Task: estimate the GFN1-xTB (tight binding) result for Nb2SSe3 [P-6m2].
Answer: volume of the unit cell 206.2 Å³ and number of atoms in the cell 12

Task: estimate the rev-vdW-DF2 result for Zr₄Te₅S₃ [Cm].
Answer: volume of the unit cell 679.0 Å³ and number of formula units Z 2

Task: estimate the PBEsol result for half-Heusler MnCoSb [F-43m].
Answer: volume of the unit cell 201.3 Å³ and number of atoms in the cell 12

Q: What does PET-OMAD-S+D3(BJ) (machine-learned potential) give for Zn₃SSe₂ [Cmc2₁]?
A: The volume of the unit cell (24 atoms) is 494.6 Å³ and the volume per atom is 20.61 Å³.

Task: estimate the BLYP result for SnSi₃Ge₄ [R3m].
Answer: volume of the unit cell (hexagonal axes) 609.8 Å³ and number of formula units Z 3

Q: What does PBEsol give for CaF2-type NiSi₂?
A: The volume of the unit cell is 157.4 Å³ and the number of formula units Z is 4.

Task: estimate the OFR2 result for SnAl₂GeSe₃S [Cm].
Answer: volume of the unit cell (16 atoms) 373.8 Å³ and volume per atom 23.37 Å³

Task: estimate the r2SCAN result for PdRhSi [P6̄2m].
Answer: volume of the unit cell (Z = 3) 124.6 Å³